formula; symmetry; theory; result
Cs4KMn3Br12; Im-3m; r²SCAN+U+rVV10; "field gradient's asymmetry (Mn) 0.00; quadrupole coupling size (Mn) 38.6 MHz; highest NQR line (Mn) 11.6 MHz"
monoclinic Ta2RuPt6; C2/m; r2SCAN; "field gradient's asymmetry (Ta) 0.88; quadrupole coupling size (Ta) 354 MHz; highest NQR line (Ta) 69.4 MHz; field gradient Vzz (Ru) -5.21 ×10²¹ V/m²; field gradient's asymmetry (Ru) 0.36"